Computed values

At the HSE06+D3 level, ScZn2O2N (R3m, No. 160) shows a total magnetic moment of 0.00 μB/formula unit. At the HSE06+D3(BJ) level, VMoS3Se (P3m1, No. 156) shows a total magnetic moment of 1.00 μB/formula unit.